MnPtF6(10-10) surface (space group R-3), 4.5 Å film / GGA-PBEsol (remark: not the ground state) / surface energy γ 0.21 J m⁻²
Ca2PdCu (space group Fm-3m) / PET-OMat-S (machine-learned potential) / polycrystalline longitudinal sound velocity 3.975 km/s / transverse sound velocity v_t of the polycrystalline aggregate 2.090 km/s / θ_D from the mean sound velocity 247.1 K
K2CeSi3O9 (space group P6_3/m) / r²SCAN shifted to the HSE06 gap / static refractive index n(0) 1.65 / high-frequency relative permittivity 2.72 / RI at 589 nm 1.68 / Δn (long-wavelength limit) 0.033 / birefringence at 589 nm 0.039 / Abbe number 32
CuTaO3F (space group P-1), at 600 K / r2SCAN meta-GGA / cubic-to-harmonic force ratio in percent at classical thermal displacements 21 / percent 4-phonon contribution to τ⁻¹ of heat-carrying phonons 14 / coherence contribution to lattice thermal conductivity in percent 13
MgLa2InN (space group P4/mmm), substitutional cadmium on the magnesium site, 1 in 6 / r2SCAN meta-GGA / unit cell dimension a 5.112 Å / unit-cell edge length c 4.632 Å / mean distance between the dopant and its 2 nearest neighbours 2.611 Å / ΔV_atom/V_atom 0.762 %
KRhF4 (space group P2_1/c) / r2SCAN meta-GGA / closest Rh–F contact distance 1.96 Å / closest K–F contact distance 2.58 Å
Ca2BiSbO6 (space group R3) / r2SCAN meta-GGA (remark: signs depend on the cell's orientation) / e11 coefficient 0.07 C/m² / e14 coefficient 0.22 C/m² / e15 coefficient 0.79 C/m² / e22 coefficient 0.08 C/m² / e31 coefficient 0.23 C/m² / e33 coefficient 2.36 C/m²
CaLaRhCu (space group Amm2) / r2SCAN meta-GGA / ΔE_f -0.39 eV per atom
antifluorite dimagnesium germanide, substitutional scandium on the magnesium site, in the growth that favours it most / r²SCAN with HSE06 band edges / defect formation energy at the valence band maximum (q = +1) 0.03 eV / defect formation energy at the valence band maximum (q = 0) 0.53 eV
MgZn2TeO6 (space group C2/c), holes / r²SCAN with spin–orbit coupling / thermopower S with 1e+18 carriers/cm³ at 900 K 863 μV/K / thermopower S with 1e+19 carriers/cm³ at 900 K 665 μV/K / thermopower S with 1e+20 carriers/cm³ at 900 K 466 μV/K / thermopower S with 1e+21 carriers/cm³ at 900 K 268 μV/K
cubic BaTiO3 (space group Pm-3m), at 4 GPa / DFT-LDA (remark: doubtful) / hole effective mass m_h* harmonically averaged over directions 1.098 mₑ
PtTe/GaN(0001) metal-semiconductor junction / r²SCAN with HSE06 band edges (remark: this method failed its lab check) / n-type barrier height 0.22 eV / p-type barrier height 2.93 eV
Y3CuO6 (space group P-1), holes / HSE06 with spin–orbit coupling / thermopower S with 1e+18 carriers/cm³ at 600 K 745 μV/K / thermopower S with 1e+19 carriers/cm³ at 600 K 546 μV/K / thermopower S with 1e+20 carriers/cm³ at 600 K 347 μV/K / thermopower S with 1e+21 carriers/cm³ at 600 K 146 μV/K
barium hexafluorostannate (space group R-3), substitutional niobium on the tin site / HSE06 hybrid DFT / transition level ε(1+/0) measured from the VBM 5.46 eV / transition level ε(1+/0) measured down from the CBM 2.39 eV / transition level ε(0/1−) measured from the VBM 7.28 eV / transition level ε(0/1−) measured down from the CBM 0.56 eV
Cr5Te2Se6 (space group C2/m) / r2SCAN meta-GGA / DOS at E_F 0.32 per eV per atom
Rb2BaO2 (space group P2_1/c) / r²SCAN+rVV10 / occupation n_4p per Rb atom 6.0 / VBM-referenced center of mass of the occupied Rb 4p partial DOS -10.93 eV / occupation n_5p per Ba atom 5.9 / VBM-referenced center of mass of the occupied Ba 5p partial DOS -11.09 eV / occupation n_2p per O atom 5.4 / VBM-referenced center of mass of the occupied O 2p partial DOS -0.79 eV